{"formula": "intermetallic La9Co2Pb3", "sg": "P-3m1, no. 164", "xc": "DFT-r2SCAN", "cell volume [Å³]": 434.8, "number of formula units Z": 1}
{"formula": "MoTiGe2Si2", "sg": "F222, no. 22", "xc": "DFT-PBEsol", "cell volume (Z = 4) [Å³]": 343.6}
{"formula": "lithium scandium copper oxide LiScCu2O4", "sg": "P4/mmm, no. 123", "xc": "SevenNet-l3i5 (machine-learned potential)", "cell volume (8 atoms) [Å³]": 83.10, "volume per atom [Å³]": 10.39}
{"formula": "TeSe5", "sg": "C2, no. 5", "xc": "r²SCAN+rVV10", "cell volume (12 atoms) [Å³]": 334.9}
{"formula": "lanthanum copper manganese sulfide La4Cu6MnS10", "sg": "P-1, no. 2", "xc": "HSE06+D3", "remark": "D3 may have made this false", "cell volume (21 atoms) [Å³]": 391.4}
{"formula": "Bi2O2Te", "sg": "I4/mmm, no. 139", "xc": "DFT-PBEsol", "cell volume [Å³]": 198.8, "number of formula units Z": 2}
{"formula": "Ni4Be5P", "sg": "R-3m", "xc": "DFT-r2SCAN", "cell volume (hexagonal axes, Z = 3) [Å³]": 269.7}
{"formula": "WMoO5Cl2", "sg": "P-1", "xc": "r²SCAN+rVV10", "cell volume (36 atoms) [Å³]": 622.8}
{"formula": "SrAl2S4", "sg": "I-4", "xc": "DFT-HSE06", "cell volume [Å³]": 343.1, "number of atoms in the cell": 14}
{"formula": "NiAs-type FeSe", "xc": "PET-OMat-S (machine-learned potential)", "cell volume (Z = 2) [Å³]": 66.81}
{"formula": "HfSSe", "sg": "P3m1", "xc": "DFT (LDA)", "cell volume [Å³]": 64.89, "number of formula units Z": 1}
{"formula": "ZrRu4Si3", "sg": "P4/mmm", "xc": "DFT-HSE06", "cell volume (Z = 1) [Å³]": 106.6}
{"formula": "ZnAlAsS", "sg": "R3m", "xc": "DFT-HSE06", "cell volume (hexagonal axes) [Å³]": 258.0, "number of formula units Z": 3, "volume per atom [Å³]": 21.50}
{"formula": "VWS2Se2", "sg": "P3m1", "xc": "PBE+D3(BJ)", "cell volume (6 atoms) [Å³]": 109.5}
{"formula": "Ca4AsSe2Cl", "sg": "I4/mmm", "xc": "DFT (LDA)", "cell volume [Å³]": 391.6, "number of atoms in the cell": 16}
{"formula": "YAg3PdO4", "sg": "P1", "xc": "DFT-r2SCAN", "cell volume (Z = 3) [Å³]": 403.9}